DFT results

Task: estimate the DD-RSH-CAM result for the Ni_Cu defect in Cu₂SiSe₃ (No. 9) (Wyckoff position 4a (0.01, 0.25, 0.5)).
Answer: (1+/0) donor level above the valence band 1.27 eV and (1+/0) donor level below the conduction band 0.51 eV

Q: What does HSE06 hybrid DFT give for the C_As defect in Be₂Si₂AsP₃ (No. 5)?
A: The (0/1-) acceptor level above the valence band is 0.06 eV and the (0/1-) acceptor level below the conduction band is 1.62 eV.

Task: estimate the HSE06 hybrid DFT result for the La_Sr defect in Sr₅V₃O₁₂F (No. 176) (Wyckoff position 4f (1/3, 2/3, 0.0)) (remark: further charges may be stable).
Answer: (1+/0) donor level above the valence band 4.93 eV and (1+/0) donor level below the conduction band 0.73 eV

Q: What does PBE0 give for O on N's site in Si2N2O (Cmc21) (remark: some electrons of O_N(-3) may be the host's own)?
A: The (1-/3-) transition level above the valence band is 6.59 eV.

Q: What does HSE06 hybrid DFT give for interstitial O in CsTaB2O6 (Pmn21)?
A: The (2+/1+) double donor level above the valence band is 0.46 eV, the (2+/1+) double donor level below the conduction band is 4.48 eV, the (1+/0) donor level above the valence band is 1.47 eV, the (1+/0) donor level below the conduction band is 3.46 eV, the (0/2-) transition level above the valence band is 2.17 eV and the (0/2-) transition level below the conduction band is 2.77 eV.

Task: estimate the r²SCAN+rVV10 with HSE06 band edges result for the V_F defect in SnB₂O₃F₂ (No. 157) (remark: further charges may be stable).
Answer: (1+/1-) transition level above the valence band 4.05 eV and (1+/1-) transition level below the conduction band 1.75 eV

Q: What does HSE06 hybrid DFT give for Sb on Ge's site in CuInGeSe4 (I-4)?
A: The (1+/0) donor level above the valence band is 0.94 eV, the (1+/0) donor level below the conduction band is 0.79 eV, the (0/1-) acceptor level above the valence band is 0.99 eV and the (0/1-) acceptor level below the conduction band is 0.75 eV.

Task: estimate the DD-RSH-CAM result for the V_N defect in AlN (No. 136).
Answer: (3+/2+) triple donor level above the valence band 1.17 eV, (3+/2+) triple donor level below the conduction band 4.96 eV, (2+/1+) double donor level above the valence band 1.46 eV, (2+/1+) double donor level below the conduction band 4.67 eV, (1+/0) donor level above the valence band 4.79 eV and (1+/0) donor level below the conduction band 1.34 eV